Computed values

MnNi6Ge in No. 123 by r2SCAN -> cell volume (8 atoms) 88.96 Å³
Ti2NbN3 in No. 71 by PET-OMat-S (machine-learned potential) -> unit cell volume (12 atoms) 121.3 Å³, volume per atom 10.11 Å³
boron antimonide in No. 216 by LDA -> cell volume V (8 atoms) 139.2 Å³
Ba2HfSnS6 in Pmn21 by SevenNet-l3i5 (machine-learned potential) -> conventional cell volume (Z = 2) 528.4 Å³
NiIn3O6 in No. 73 by r²SCAN+U -> cell volume (80 atoms) 976.0 Å³
UCoP2 in I4/mmm by PBEsol -> conventional cell volume 240.4 Å³, number of formula units Z 4, volume per atom 15.02 Å³
Ca3PbTe4 in No. 221 by PBEsol -> conventional cell volume (8 atoms) 256.4 Å³
MgCd2In2SiO8 in No. 8 by SevenNet-0 (machine-learned potential) -> unit-cell volume 368.3 Å³, number of formula units Z 2
In6TeS5 in No. 8 by HSE06+D3(BJ) -> unit cell volume (Z = 2) 648.8 Å³
C15 ZrZn2 by MS2 -> unit cell volume (24 atoms) 388.5 Å³
α-strontium phosphate in No. 166 by r²SCAN, at 300 K with vibrations -> volume of the conventional unit cell (hexagonal axes) 507.8 Å³, number of formula units Z 3, volume per atom 13.02 Å³
Pb2ZnSe2Te in No. 71 by PBE -> volume of the unit cell 334.3 Å³, number of atoms in the cell 12, volume per atom 27.86 Å³